DFT results

compound, functional, remark, refractive index n at λ = 633 nm
a-Si0.52N0.07H0.41 (2.156 g/cc), r²SCAN with HSE06's shift, a learned potential made the glass; this method failed a lab check: refractive index, 3.195
a-Si0.52C0.48 (2.292 g/cc), r²SCAN with HSE06's shift, a learned potential made the glass; this method failed a lab check: refractive index, 2.907
"a-In2O3-HfO2-Al2O3-SnO2 (27.9 mol% HfO2, 17.1 mol% SnO2 and 11.6 mol% Al2O3, balance In2O3)", r²SCAN with HSE06's shift, a learned potential made the glass, 2.024
"a-In2O3-GeO2-Al2O3 (29.1 mol% GeO2 and 12 mol% Al2O3, balance In2O3)", r²SCAN with HSE06's shift, a learned potential made the glass, 1.998